DFT (r2SCAN) gives AuSn4Sb2 in C2/m, monoclinic a shortest interatomic distance of 2.675 Å.
DFT (r2SCAN) gives Mg2Au2Ag3 in C2/m, monoclinic a shortest interatomic distance of 2.791 Å.